formula & space group & method & unit-cell volume [Å³] & number of atoms in the cell \\
\hline
In4AsN3 & P-43m & DFT (PBE) & 151.8 & 8 \\